First-principles data

compound, space group, case, functional, remark, result
MoRh2B4, Immm, -, r²SCAN, -, bulk modulus 318 GPa
chalcopyrite ZnSiSb2, -, "zinc vacancy, defect formation energy minimized over growth conditions", r2SCAN+rVV10 with HSE06 band edges, -, formation energy with Fermi level in mid gap 0.67 eV
Cs2TlAl3F12, R-3m, -, r2SCAN + spin-orbit coupling, -, valence spin splitting 0.00 meV; valence spin splitting coefficient α 0.00 eV Å; conduction spin splitting 0.00 meV; conduction spin splitting coefficient α 0.00 eV Å
W2MoTe2Se4, P3m1, -, r2SCAN+rVV10, -, field gradient Vzz (Mo) -8.02 ×10²¹ V/m²; field gradient's asymmetry (Mo) 0.00; quadrupole coupling size (Mo) 4.27 MHz; highest NQR line (Mo) 1.28 MHz
MnHfO3, R-3, -, B3PW91, -, volume 12 Å³/atom
CaMnFeC2, I-4m2, -, r²SCAN, -, mean Bader charge (Ca) 1.42 e; mean Bader charge (Mn) 0.87 e; mean Bader charge (Fe) 0.54 e; mean Bader charge (C) -1.41 e
Ti3MnCo2, P4/mmm, -, r²SCAN, -, shear modulus 86.0 GPa; Young's modulus 221 GPa; Poisson ratio 0.28; density 6.66 g/cm³; hydrostatic bulk modulus 169 GPa; universal anisotropy index 0.19
ordered YIn0.5Al0.5, Amm2, -, r²SCAN, -, volume 27 Å³/atom
Y5Sb4Te, Immm, -, r2SCAN+rVV10, -, shear modulus 41.9 GPa; Young's modulus 104 GPa; Poisson ratio 0.24; density 5.97 g/cm³; hydrostatic bulk modulus 66.3 GPa; universal anisotropy index 1.1
HfCu2P2, P-3m1, -, r²SCAN, -, elastic constant (C11) 254 GPa; elastic constant (C12) 88.6 GPa; elastic constant (C13) 84.7 GPa; elastic constant (C33) 238 GPa; elastic constant (C44) 59.6 GPa; elastic constant (C14) 16.6 GPa
Sc2O3, R-3c, -, r²SCAN, -, energy relative to the Pbca structure -19.33 meV/atom
Er2FeGa8, P4/mmm, -, r²SCAN, -, largest spin moment within a sphere without 4f moments 2.00 μB
Sr2ScAlS5, Cmc21, -, r²SCAN, -, highest phonon frequency 522 cm-1; highest longitudinal phonon frequency at gamma 522 cm-1; mean phonon frequency 213 cm-1; Debye temperature of the mean phonon frequency 408 K; widest phonon gap 36 cm-1; zero point energy 39.6 meV/atom
film of ZrAl3(001) (I4/mmm) on SrTiO3(100) (Pm-3m), -, -, r2SCAN+rVV10 with HSE06 band edges, this method failed a lab check: a barrier's change between two metals on one substrate, electron barrier 0.207 eV; hole barrier 3.13 eV
BiFeO3, R-3, -, r2SCAN+U, -, field gradient Vzz (O) 7.76 ×10²¹ V/m²; field gradient's asymmetry (O) 0.52; quadrupole coupling size (O) 4.80 MHz; highest NQR line (O) 1.37 MHz
L12 ThRh3, -, -, r2SCANh, -, net magnetic moment 0.0 μB/atom
TaCr2Mn, F-43m, "biaxial ε∥ = -1.2%, (111) plane", GGA-PBEsol, -, lowest optical phonon at the zone centre (negative if imaginary) 224.0 cm⁻¹
LaPd4Bi4, I4/m, -, r2SCAN+rVV10, -, width of hyperbolic range 0.00 eV; mean interband ε2 from 800 to 2500 nm 34
Al2HfO5, Cmcm, "oxygen vacancy, 8f lattice site located at 0, 0.31, 0.56", r2SCAN with HSE06 band edges, further charges may be stable, zero phonon line (hole capture at charge 0) 4.95 eV; relaxation energy (hole capture at charge 0) 2.13 eV; mean phonon energy (hole capture at charge 0) 58 meV; lower bound on the Huang Rhys factor (hole capture at charge 0) 36.3; classical barrier to nonradiative capture (hole capture at charge 0) 0.94 eV; emission peak if radiative (hole capture at charge 0) 2.82 eV
Ag2Ru2O7, C2/m, -, HSE06, -, calculated band gap 1.5 eV
Yb(OH)2Cl, P2_1/m, -, r2SCAN+rVV10, -, "sizes of spin moments (with spin-orbit coupling, Yb) 0.86 μB"
BaSrPt2Ge6, Amm2, -, r²SCAN, doubtful, density of states within about 0.2 eV of the Fermi level 0.315 states/eV per atom
Gd3NbO7, Pnma, -, r²SCAN, -, elastic constant (C11) 264 GPa; elastic constant (C12) 119 GPa; elastic constant (C13) 69.3 GPa; elastic constant (C22) 272 GPa; elastic constant (C23) 92.6 GPa; elastic constant (C33) 164 GPa
Ta4Nb5Pt2, C2/m, -, r²SCAN, -, absorption of a small sphere in water (400 to 700 nm) 13 μm²/μm³; absorption of a small sphere in water (700 to 1350 nm) 3.1 μm²/μm³
Sr2Zn3InSn4, P-4m2, -, r²SCAN, -, states at the Fermi level per eV per atom of its element (Sr 4d) 0.12; states at the Fermi level per eV per atom of its element (Zn 3d) 0.006; states at the Fermi level per eV per atom of its element (In 5s) 0.050; states at the Fermi level per eV per atom of its element (In 5p) 0.059; states at the Fermi level per eV per atom of its element (Sn 5s) 0.037; states at the Fermi level per eV per atom of its element (Sn 5p) 0.21
MnRh3As4, Pm, -, r²SCAN, -, elastic constant (C44) 59.5 GPa; elastic constant (C55) 80.1 GPa; elastic constant (C66) 76.6 GPa; elastic constant (C15) 7.7 GPa; elastic constant (C25) 10.1 GPa; elastic constant (C35) 4.7 GPa
Sr2ZnBiSb, Cmc2_1, -, r2SCAN+rVV10 and r2SCAN, -, elastic constant (C11) 82.4 GPa; elastic constant (C12) 27.2 GPa; elastic constant (C13) 26.1 GPa; elastic constant (C22) 63.0 GPa; elastic constant (C23) 25.2 GPa; elastic constant (C33) 41.5 GPa
BaCo6As2, P4/mmm, -, BLYP, -, density of states within about 0.2 eV of the Fermi level 1.064 states/eV per atom; spin polarisation near the Fermi level -58.97 %; largest spin moment on one atom 2.008 μB
CaMg7Ag5, Imm2, -, r²SCAN, -, resistivity times mean free path along worst axis 16.5 ×10⁻¹⁶ Ω m²
Mg4Rh2CuAu, R-3m, -, r²SCAN, -, interband ε2 (3 eV) 9.6; interband ε2 (5 eV) 3.7
Sr2Pt8Ge, Amm2, -, r²SCAN, -, bulk modulus 155 GPa
MnZn5, Amm2, -, r²SCAN, -, nearest neighbours (Mn–Zn) 2.67 Å; nearest neighbours (Zn–Zn) 2.67 Å